r2SCAN predicts that Ti3V3Ga2 in R32 has a log moment slope with log volume of 2.17 and a hydrostatic bulk modulus of 124 GPa.
r²SCAN+U predicts that monoclinic Ca<sub>2</sub>Ni<sub>9</sub>O<sub>13</sub> in C2/m, no. 12 has a density of 5.79 g/cm³.